Calculated properties

SmCrO4 (samarium chromate(V)) (I4_122) / r2SCAN+U / centroid of the Sm-projected phonon DOS 137 cm⁻¹ / centroid of the Cr-projected phonon DOS 402 cm⁻¹ / centroid of the O-projected phonon DOS 418 cm⁻¹
Sc7HfZr4 (P2/m) / DFT-r2SCAN / Fermi-level DOS including spin-orbit effects 1.09 per eV per atom / spin-orbit-corrected cohesive energy E_coh 4.67 eV atom⁻¹
TaAsPCl13 (Cmc21) / r2SCAN+rVV10 / mean energy of the filled chlorine 3p states measured from the valence band edge -2.16 eV
LaZn2As2 (P-3m1) / DFT-r2SCAN / bulk modulus K 74 GPa
Zr8NS2 (C2/m) / DFT-r2SCAN / interband ε2 averaged over 800–2500 nm 41
Fe2RhO6 (P4_2/mnm) / r2SCAN+U / net magnetization 0.78 μ_B/atom
Li3CeU2Se6 (C2/m) / DFT-HSE06 / theoretical smallest direct gap 0.86 eV
Cu2ZnSnSe4 (CZTSe) (I-42m) / G0W0 from r2SCAN / G0W0 quasiparticle lifetime of electrons 2 eV above the Fermi level 12.2 fs / hot-electron inelastic mean free path at 2 eV calculated with G0W0 4.1 nm / hot-electron inelastic mean free path at 5 eV calculated with G0W0 1.6 nm / inelastic lifetime τ of 2 eV holes in the G0W0 approximation 4.1 fs / inelastic mean free path (IMFP) of 2 eV holes from G₀W₀ 0.3 nm
Y2MgVO6 (C2/m) / r2SCAN+U / CBM effective mass 5.40 m₀
ZrMnRh2 (P4/mmm) / PBEsol+DMFT / long-time d-shell moment in the paramagnet (maximum over sites) 3.778 Bohr magnetons / largest instantaneous d-shell moment m_inst 3.902 Bohr magnetons
HgWO4 (mercury tungstate) (C2/c), point defect Zn_Hg, 1/4 substitution / r2SCAN+D3(BJ) / substitution energy -1.95 eV
Sr2Pd2Zn15 (R-3m) / DFT-r2SCAN / formation energy per atom -0.29 eV atom⁻¹